Computed values

We ran r²SCAN + spin-orbit coupling on Sr3AsCl3 (Pm-3m, #221) and found that its ΔSO is 0.19 eV, its hole-band spin splitting is 0.00 meV, its linear-in-k valence-band spin-splitting parameter is 0.00 eV Å, its spin-orbit split-off energy of the conduction band is 0.00 eV and its conduction-band spin splitting is 0.00 meV.

When Na2Pd(SeO3)2 (C2/m, #12) is calculated with r²SCAN + spin-orbit coupling, the ΔSO is 0.26 eV, the hole-band spin splitting is 0.00 meV, the linear-in-k valence-band spin-splitting parameter is 0.00 eV Å, the conduction-band spin splitting is 0.00 meV and the CB spin-splitting coefficient α is 0.00 eV Å.

We ran r²SCAN + spin-orbit coupling on ordered Hf0.5Zr0.5Se2 (C2/m, #12) and found that its ΔSO is 0.50 eV, its hole-band spin splitting is 0.00 meV, its linear-in-k valence-band spin-splitting parameter is 0.00 eV Å, its conduction-band spin splitting is 0.00 meV and its CB spin-splitting coefficient α is 0.00 eV Å.

When Rb2GeCl6 (Fm-3m, #225) is calculated with r²SCAN + spin-orbit coupling, the ΔSO is 0.070 eV, the hole-band spin splitting is 0.00 meV, the linear-in-k valence-band spin-splitting parameter is 0.00 eV Å, the conduction-band spin splitting is 0.00 meV and the CB spin-splitting coefficient α is 0.00 eV Å.